Within DFT-PBEsol, TaSb2N3 (P4/mmm) is found to have a lowest Γ-point phonon frequency excluding acoustic modes (imaginary reported as negative) of -157.1 cm⁻¹.

Within Stillinger-Weber (force field), Zn6S3SeTe2 (P3m1) is found to have a lowest Γ-point phonon frequency excluding acoustic modes (imaginary reported as negative) of 37.24 cm⁻¹.

V4Ni (C2/m) was studied in PET-OMat-S (machine-learned potential), where its lowest Γ-point phonon frequency excluding acoustic modes (imaginary reported as negative) equals 129.6 cm⁻¹.

Within hybrid DFT (HSE06), Cs2TlVSe4 (I-42m) (-1.5% uniaxial strain along [110]) is found to have a lowest Γ-point phonon frequency excluding acoustic modes (imaginary reported as negative) of 28.92 cm⁻¹.

Within MACE-MPA-0 (machine-learned potential), LaFe2Ge2 (I4/mmm) (+1.6% strain along the [100] axis, no transverse cell relaxation) is found to have a lowest Γ-point phonon frequency excluding acoustic modes (imaginary reported as negative) of 78.96 cm⁻¹.

TeAsI (P6_3mc) was studied in MACE-MPA-0+D3(BJ) (machine-learned potential), where its lowest Γ-point phonon frequency excluding acoustic modes (imaginary reported as negative) equals 18.09 cm⁻¹.

CsKSe (P4_2/mmc) (lattice parameters set to CsRbSe values) was studied in DFT-PBEsol, where its lowest Γ-point phonon frequency excluding acoustic modes (imaginary reported as negative) equals 38.12 cm⁻¹.

Within DFT-PBEsol, Co2CuAl (Fm-3m) (on the lattice of Rh2CuAl) is found to have a lowest Γ-point phonon frequency excluding acoustic modes (imaginary reported as negative) of 129.4 cm⁻¹.